formula	space group	case	theory	remark	result
YIn₃S₆	P2₁/m, monoclinic	hole transport	HSE06 + spin-orbit coupling	-	Seebeck coefficient S at T = 900 K and doping concentration 1e+18 cm⁻³ 707 μV K⁻¹; Seebeck coefficient S at T = 900 K and doping concentration 1e+19 cm⁻³ 508 μV K⁻¹; Seebeck coefficient S at T = 900 K and doping concentration 1e+20 cm⁻³ 310 μV K⁻¹; Seebeck coefficient S at T = 900 K and doping concentration 1e+21 cm⁻³ 116 μV K⁻¹
Zr₂Pt₂AlSb	I4̄2d, tetragonal	electrons in the conduction band	r2SCAN + spin-orbit coupling	The undoped crystal's own electrons and holes change the coefficient by 10 μV/K or more up to 10¹⁸ per cm³ at 900 K, and the second set's often at heavier doping and lower temperature too. Those values hang on the gap, and on giving electrons and holes the same relaxation time. HSE06 gives these bands a gap of 1.33 eV	Seebeck coefficient S at T = 900 K and doping concentration 1e+18 cm⁻³ -632 μV K⁻¹; Seebeck coefficient S at T = 900 K and doping concentration 1e+19 cm⁻³ -544 μV K⁻¹; Seebeck coefficient S at T = 900 K and doping concentration 1e+20 cm⁻³ -349 μV K⁻¹; Seebeck coefficient S at T = 900 K and doping concentration 1e+21 cm⁻³ -167 μV K⁻¹
defect chalcopyrite HgGa₂S₄	-	hole transport	r2SCAN + spin-orbit coupling	-	Seebeck coefficient S at T = 900 K and doping concentration 1e+18 cm⁻³ 816 μV K⁻¹; Seebeck coefficient S at T = 900 K and doping concentration 1e+19 cm⁻³ 617 μV K⁻¹; Seebeck coefficient S at T = 900 K and doping concentration 1e+20 cm⁻³ 419 μV K⁻¹; Seebeck coefficient S at T = 900 K and doping concentration 1e+21 cm⁻³ 223 μV K⁻¹
kermesite (Sb₂OS₂)	-	hole transport	HSE06 + spin-orbit coupling	-	Seebeck coefficient S at T = 900 K and doping concentration 1e+18 cm⁻³ 675 μV K⁻¹; Seebeck coefficient S at T = 900 K and doping concentration 1e+19 cm⁻³ 476 μV K⁻¹; Seebeck coefficient S at T = 900 K and doping concentration 1e+20 cm⁻³ 280 μV K⁻¹; Seebeck coefficient S at T = 900 K and doping concentration 1e+21 cm⁻³ 101 μV K⁻¹
CaBe₂As₂	P3̄m1, trigonal	hole transport	HSE06 + spin-orbit coupling	-	Seebeck coefficient S at T = 900 K and doping concentration 1e+18 cm⁻³ 525 μV K⁻¹; Seebeck coefficient S at T = 900 K and doping concentration 1e+19 cm⁻³ 340 μV K⁻¹; Seebeck coefficient S at T = 900 K and doping concentration 1e+20 cm⁻³ 175 μV K⁻¹
Zr₂Ni₂InBi	I4̄2d, tetragonal	electrons in the conduction band	HSE06 + spin-orbit coupling	-	Seebeck coefficient S at T = 900 K and doping concentration 1e+18 cm⁻³ -160 μV K⁻¹; Seebeck coefficient S at T = 900 K and doping concentration 1e+19 cm⁻³ -250 μV K⁻¹; Seebeck coefficient S at T = 900 K and doping concentration 1e+20 cm⁻³ -266 μV K⁻¹; Seebeck coefficient S at T = 900 K and doping concentration 1e+21 cm⁻³ -104 μV K⁻¹
orthorhombic SiAs₂	Pbam, orthorhombic	electrons in the conduction band	HSE06 + spin-orbit coupling	-	Seebeck coefficient S at T = 900 K and doping concentration 1e+18 cm⁻³ -682 μV K⁻¹; Seebeck coefficient S at T = 900 K and doping concentration 1e+19 cm⁻³ -485 μV K⁻¹; Seebeck coefficient S at T = 900 K and doping concentration 1e+20 cm⁻³ -296 μV K⁻¹; Seebeck coefficient S at T = 900 K and doping concentration 1e+21 cm⁻³ -138 μV K⁻¹
K₃AlO₃	C2/m, monoclinic	hole transport	HSE06 + spin-orbit coupling	The holes are so heavy that they may hop rather than move in bands, which the calculation assumes	Seebeck coefficient S at T = 900 K and doping concentration 1e+18 cm⁻³ 870 μV K⁻¹; Seebeck coefficient S at T = 900 K and doping concentration 1e+19 cm⁻³ 671 μV K⁻¹; Seebeck coefficient S at T = 900 K and doping concentration 1e+20 cm⁻³ 473 μV K⁻¹; Seebeck coefficient S at T = 900 K and doping concentration 1e+21 cm⁻³ 274 μV K⁻¹
ordered Cd₀.₂₅Zn₀.₇₅Se	P4̄m2, tetragonal	hole transport	HSE06 + spin-orbit coupling	-	Seebeck coefficient S at T = 900 K and doping concentration 1e+18 cm⁻³ 661 μV K⁻¹; Seebeck coefficient S at T = 900 K and doping concentration 1e+19 cm⁻³ 464 μV K⁻¹; Seebeck coefficient S at T = 900 K and doping concentration 1e+20 cm⁻³ 272 μV K⁻¹; Seebeck coefficient S at T = 900 K and doping concentration 1e+21 cm⁻³ 111 μV K⁻¹
YCuW2O8	P-1	holes	r2SCAN + spin-orbit coupling	The undoped crystal's own electrons and holes change the coefficient by 10 μV/K or more up to 10¹⁸ per cm³ at 900 K, and the second set's often at heavier doping and lower temperature too. Those values hang on the gap, and on giving electrons and holes the same relaxation time. r2SCAN usually makes a gap too narrow. HSE06 gives these bands a gap of 2.35 eV	Seebeck coefficient S at T = 900 K and doping concentration 1e+18 cm⁻³ 508 μV K⁻¹; Seebeck coefficient S at T = 900 K and doping concentration 1e+19 cm⁻³ 582 μV K⁻¹; Seebeck coefficient S at T = 900 K and doping concentration 1e+20 cm⁻³ 387 μV K⁻¹; Seebeck coefficient S at T = 900 K and doping concentration 1e+21 cm⁻³ 189 μV K⁻¹
Hg(NO₃)I	Pnma, orthorhombic	electrons in the conduction band	HSE06 + spin-orbit coupling	-	Seebeck coefficient S at T = 900 K and doping concentration 1e+18 cm⁻³ -711 μV K⁻¹; Seebeck coefficient S at T = 900 K and doping concentration 1e+19 cm⁻³ -513 μV K⁻¹; Seebeck coefficient S at T = 900 K and doping concentration 1e+20 cm⁻³ -315 μV K⁻¹; Seebeck coefficient S at T = 900 K and doping concentration 1e+21 cm⁻³ -122 μV K⁻¹
In7AlP8	F-43m	electrons	r2SCAN + spin-orbit coupling	-	Seebeck coefficient S at T = 900 K and doping concentration 1e+18 cm⁻³ -372 μV K⁻¹; Seebeck coefficient S at T = 900 K and doping concentration 1e+19 cm⁻³ -193 μV K⁻¹; Seebeck coefficient S at T = 900 K and doping concentration 1e+20 cm⁻³ -120 μV K⁻¹
KZn₄P₃	R3̄m, rhombohedral	electrons in the conduction band	HSE06 + spin-orbit coupling	-	Seebeck coefficient S at T = 900 K and doping concentration 1e+18 cm⁻³ -675 μV K⁻¹; Seebeck coefficient S at T = 900 K and doping concentration 1e+19 cm⁻³ -487 μV K⁻¹; Seebeck coefficient S at T = 900 K and doping concentration 1e+20 cm⁻³ -289 μV K⁻¹; Seebeck coefficient S at T = 900 K and doping concentration 1e+21 cm⁻³ -96 μV K⁻¹
K₂ReH₉	P6̄2m, hexagonal	electrons in the conduction band	HSE06 + spin-orbit coupling	-	Seebeck coefficient S at T = 900 K and doping concentration 1e+18 cm⁻³ -821 μV K⁻¹; Seebeck coefficient S at T = 900 K and doping concentration 1e+19 cm⁻³ -622 μV K⁻¹; Seebeck coefficient S at T = 900 K and doping concentration 1e+20 cm⁻³ -424 μV K⁻¹; Seebeck coefficient S at T = 900 K and doping concentration 1e+21 cm⁻³ -222 μV K⁻¹
Zn2GeSiP4	I-4	holes	r2SCAN + spin-orbit coupling	-	Seebeck coefficient S at T = 900 K and doping concentration 1e+18 cm⁻³ 693 μV K⁻¹; Seebeck coefficient S at T = 900 K and doping concentration 1e+19 cm⁻³ 496 μV K⁻¹; Seebeck coefficient S at T = 900 K and doping concentration 1e+20 cm⁻³ 301 μV K⁻¹; Seebeck coefficient S at T = 900 K and doping concentration 1e+21 cm⁻³ 129 μV K⁻¹
beta-SnSe	-	hole transport	r2SCAN + spin-orbit coupling	The undoped crystal's own electrons and holes change the coefficient by 10 μV/K or more up to 10¹⁸ per cm³ at 600 K and up to 10¹⁹ at 900 K, and the second set's often at heavier doping and lower temperature too. Those values hang on the gap, and on giving electrons and holes the same relaxation time. r2SCAN usually makes a gap too narrow. HSE06 gives these bands a gap of 0.45 eV	Seebeck coefficient S at T = 900 K and doping concentration 1e+18 cm⁻³ 65 μV K⁻¹; Seebeck coefficient S at T = 900 K and doping concentration 1e+19 cm⁻³ 229 μV K⁻¹; Seebeck coefficient S at T = 900 K and doping concentration 1e+20 cm⁻³ 211 μV K⁻¹; Seebeck coefficient S at T = 900 K and doping concentration 1e+21 cm⁻³ 82 μV K⁻¹
LaAsS	Pnma	holes	HSE06 + spin-orbit coupling	-	Seebeck coefficient S at T = 900 K and doping concentration 1e+18 cm⁻³ -24 μV K⁻¹; Seebeck coefficient S at T = 900 K and doping concentration 1e+19 cm⁻³ 20 μV K⁻¹; Seebeck coefficient S at T = 900 K and doping concentration 1e+20 cm⁻³ 92 μV K⁻¹
CuH	P6₃mc, hexagonal	electrons in the conduction band	HSE06 + spin-orbit coupling	-	Seebeck coefficient S at T = 900 K and doping concentration 1e+18 cm⁻³ -616 μV K⁻¹; Seebeck coefficient S at T = 900 K and doping concentration 1e+19 cm⁻³ -419 μV K⁻¹; Seebeck coefficient S at T = 900 K and doping concentration 1e+20 cm⁻³ -226 μV K⁻¹; Seebeck coefficient S at T = 900 K and doping concentration 1e+21 cm⁻³ -78 μV K⁻¹
RbIn3Cr2O8(OH)6	R-3m	electrons	r2SCAN + spin-orbit coupling	The electrons are so heavy that they may hop rather than move in bands, which the calculation assumes	Seebeck coefficient S at T = 900 K and doping concentration 1e+18 cm⁻³ -839 μV K⁻¹; Seebeck coefficient S at T = 900 K and doping concentration 1e+19 cm⁻³ -641 μV K⁻¹; Seebeck coefficient S at T = 900 K and doping concentration 1e+20 cm⁻³ -442 μV K⁻¹; Seebeck coefficient S at T = 900 K and doping concentration 1e+21 cm⁻³ -242 μV K⁻¹
Pt2SeS3	C2/m	electrons	r2SCAN + spin-orbit coupling	The undoped crystal's own electrons and holes change the coefficient by 10 μV/K or more up to 10¹⁸ per cm³ at 900 K, and the second set's often at heavier doping and lower temperature too. Those values hang on the gap, and on giving electrons and holes the same relaxation time. r2SCAN usually makes a gap too narrow. HSE06 gives these bands a gap of 1.45 eV	Seebeck coefficient S at T = 900 K and doping concentration 1e+18 cm⁻³ -475 μV K⁻¹; Seebeck coefficient S at T = 900 K and doping concentration 1e+19 cm⁻³ -524 μV K⁻¹; Seebeck coefficient S at T = 900 K and doping concentration 1e+20 cm⁻³ -335 μV K⁻¹; Seebeck coefficient S at T = 900 K and doping concentration 1e+21 cm⁻³ -151 μV K⁻¹
AgIn₃Se₅	P1, triclinic	electrons in the conduction band	HSE06 + spin-orbit coupling	-	Seebeck coefficient S at T = 900 K and doping concentration 1e+18 cm⁻³ -387 μV K⁻¹; Seebeck coefficient S at T = 900 K and doping concentration 1e+19 cm⁻³ -201 μV K⁻¹; Seebeck coefficient S at T = 900 K and doping concentration 1e+20 cm⁻³ -71 μV K⁻¹
ordered Mg₀.₅Zn₀.₅Se	Pmc2₁, orthorhombic	hole transport	r2SCAN + spin-orbit coupling	-	Seebeck coefficient S at T = 900 K and doping concentration 1e+18 cm⁻³ 707 μV K⁻¹; Seebeck coefficient S at T = 900 K and doping concentration 1e+19 cm⁻³ 509 μV K⁻¹; Seebeck coefficient S at T = 900 K and doping concentration 1e+20 cm⁻³ 314 μV K⁻¹; Seebeck coefficient S at T = 900 K and doping concentration 1e+21 cm⁻³ 141 μV K⁻¹
Bi2ZnO4	C2/m	electrons	r2SCAN + spin-orbit coupling	-	Seebeck coefficient S at T = 900 K and doping concentration 1e+18 cm⁻³ -614 μV K⁻¹; Seebeck coefficient S at T = 900 K and doping concentration 1e+19 cm⁻³ -417 μV K⁻¹; Seebeck coefficient S at T = 900 K and doping concentration 1e+20 cm⁻³ -227 μV K⁻¹; Seebeck coefficient S at T = 900 K and doping concentration 1e+21 cm⁻³ -86 μV K⁻¹
ordered Ga₁.₅Al₀.₅O₃	P1̄, triclinic	hole transport	HSE06 + spin-orbit coupling	-	Seebeck coefficient S at T = 900 K and doping concentration 1e+18 cm⁻³ 823 μV K⁻¹; Seebeck coefficient S at T = 900 K and doping concentration 1e+19 cm⁻³ 624 μV K⁻¹; Seebeck coefficient S at T = 900 K and doping concentration 1e+20 cm⁻³ 426 μV K⁻¹; Seebeck coefficient S at T = 900 K and doping concentration 1e+21 cm⁻³ 227 μV K⁻¹
AgH₃C₅O₃S	P1̄, triclinic	electrons in the conduction band	r2SCAN + spin-orbit coupling	The electrons are so heavy that they may hop rather than move in bands, which the calculation assumes	Seebeck coefficient S at T = 900 K and doping concentration 1e+18 cm⁻³ -740 μV K⁻¹; Seebeck coefficient S at T = 900 K and doping concentration 1e+19 cm⁻³ -542 μV K⁻¹; Seebeck coefficient S at T = 900 K and doping concentration 1e+20 cm⁻³ -342 μV K⁻¹; Seebeck coefficient S at T = 900 K and doping concentration 1e+21 cm⁻³ -134 μV K⁻¹
Ca₃Rh₈B₆	Fmmm, orthorhombic	hole transport	r2SCAN + spin-orbit coupling	The undoped crystal's own electrons and holes change the coefficient by 10 μV/K or more up to 10²¹ per cm³ at 300 K, up to 10²¹ at 600 K and up to 10²¹ at 900 K, and the second set's often at heavier doping and lower temperature too. Those values, of which some even have their sign reversed, hang on the overlap, and on giving electrons and holes the same relaxation time. r2SCAN can close a real gap	Seebeck coefficient S at T = 900 K and doping concentration 1e+18 cm⁻³ -1 μV K⁻¹; Seebeck coefficient S at T = 900 K and doping concentration 1e+19 cm⁻³ -1 μV K⁻¹; Seebeck coefficient S at T = 900 K and doping concentration 1e+20 cm⁻³ -1 μV K⁻¹; Seebeck coefficient S at T = 900 K and doping concentration 1e+21 cm⁻³ -4 μV K⁻¹
(H₃O)LiSO₄	Pna2₁, orthorhombic	hole transport	r2SCAN + spin-orbit coupling	The holes are so heavy that they may hop rather than move in bands, which the calculation assumes	Seebeck coefficient S at T = 900 K and doping concentration 1e+18 cm⁻³ 858 μV K⁻¹; Seebeck coefficient S at T = 900 K and doping concentration 1e+19 cm⁻³ 659 μV K⁻¹; Seebeck coefficient S at T = 900 K and doping concentration 1e+20 cm⁻³ 461 μV K⁻¹; Seebeck coefficient S at T = 900 K and doping concentration 1e+21 cm⁻³ 262 μV K⁻¹
BaAu₂GeSe₂S₂	C2, monoclinic	hole transport	r2SCAN + spin-orbit coupling	The undoped crystal's own electrons and holes change the coefficient by 10 μV/K or more up to 10¹⁸ per cm³ at 900 K, and the second set's often at heavier doping and lower temperature too. Those values hang on the gap, and on giving electrons and holes the same relaxation time. r2SCAN usually makes a gap too narrow. HSE06 gives these bands a gap of 1.38 eV	Seebeck coefficient S at T = 900 K and doping concentration 1e+18 cm⁻³ 517 μV K⁻¹; Seebeck coefficient S at T = 900 K and doping concentration 1e+19 cm⁻³ 374 μV K⁻¹; Seebeck coefficient S at T = 900 K and doping concentration 1e+20 cm⁻³ 186 μV K⁻¹; Seebeck coefficient S at T = 900 K and doping concentration 1e+21 cm⁻³ 53 μV K⁻¹
Zr₂Ni₂GaBi	I4̄2d, tetragonal	hole transport	HSE06 + spin-orbit coupling	-	Seebeck coefficient S at T = 900 K and doping concentration 1e+18 cm⁻³ -144 μV K⁻¹; Seebeck coefficient S at T = 900 K and doping concentration 1e+19 cm⁻³ 156 μV K⁻¹; Seebeck coefficient S at T = 900 K and doping concentration 1e+20 cm⁻³ 346 μV K⁻¹; Seebeck coefficient S at T = 900 K and doping concentration 1e+21 cm⁻³ 166 μV K⁻¹
Ag₂GeF₆	P2₁/c, monoclinic	electrons in the conduction band	HSE06 + spin-orbit coupling	-	Seebeck coefficient S at T = 900 K and doping concentration 1e+18 cm⁻³ -555 μV K⁻¹; Seebeck coefficient S at T = 900 K and doping concentration 1e+19 cm⁻³ -358 μV K⁻¹; Seebeck coefficient S at T = 900 K and doping concentration 1e+20 cm⁻³ -173 μV K⁻¹
ordered Mg₀.₂₅Cd₀.₂₅Zn₀.₅O	I4̄2m, tetragonal	electrons in the conduction band	HSE06 + spin-orbit coupling	-	Seebeck coefficient S at T = 900 K and doping concentration 1e+18 cm⁻³ -471 μV K⁻¹; Seebeck coefficient S at T = 900 K and doping concentration 1e+19 cm⁻³ -277 μV K⁻¹; Seebeck coefficient S at T = 900 K and doping concentration 1e+20 cm⁻³ -111 μV K⁻¹
YBiO₄	P2/c, monoclinic	hole transport	r2SCAN + spin-orbit coupling	The undoped crystal's own electrons and holes change the coefficient by 10 μV/K or more up to 10¹⁸ per cm³ at 900 K, and the second set's often at heavier doping and lower temperature too. Those values hang on the gap, and on giving electrons and holes the same relaxation time. r2SCAN usually makes a gap too narrow. HSE06 gives these bands a gap of 2.20 eV	Seebeck coefficient S at T = 900 K and doping concentration 1e+18 cm⁻³ 638 μV K⁻¹; Seebeck coefficient S at T = 900 K and doping concentration 1e+19 cm⁻³ 615 μV K⁻¹; Seebeck coefficient S at T = 900 K and doping concentration 1e+20 cm⁻³ 420 μV K⁻¹; Seebeck coefficient S at T = 900 K and doping concentration 1e+21 cm⁻³ 231 μV K⁻¹